[PBEsol] tetragonal Hf₃Tc₂Pd (space group P4/mmm): unit cell volume (Z = 1) = 102.6 Å³, volume per atom = 17.10 Å³
[r2SCAN] TaSi (space group Cmmm): unit cell volume (4 atoms) = 62.32 Å³
[PBE] ScPtSn (space group P-62c): unit cell volume (18 atoms) = 356.8 Å³
[r2SCAN] cubic BaAg₇O₈ (space group Pm3̄): unit cell volume (16 atoms) = 221.4 Å³, volume per atom = 13.84 Å³
[OFR2] cubic TiRh₃ (space group Pm3̄m): unit cell volume (4 atoms) = 55.16 Å³
[r2SCAN] trigonal K₃InW₂O₉ (space group P3̄m1): unit cell volume (Z = 1) = 193.0 Å³
[r²SCANh] 2H-MoSe₂: unit cell volume = 129.1 Å³, number of atoms in the cell = 6
[MACE-MPA-0 (machine-learned potential)] trigonal BaLaNi₂As₂ (space group P3̄m1): unit cell volume (6 atoms) = 134.7 Å³
[LDA] rock salt CdS (space group Fm3̄m): unit cell volume (Z = 4) = 152.4 Å³, volume per atom = 19.04 Å³
[r2SCAN] SrIrSi2Ge (space group Fmm2): unit cell volume (Z = 4) = 377.7 Å³, volume per atom = 18.88 Å³
[r2SCAN] tetragonal NdMnSbO (space group P4/nmm): unit cell volume = 167.4 Å³, number of atoms in the cell = 8
[GFN1-xTB (tight binding)] Al2Ga2PAs3 (space group Cm): unit cell volume = 359.7 Å³, number of atoms in the cell = 16, volume per atom = 22.48 Å³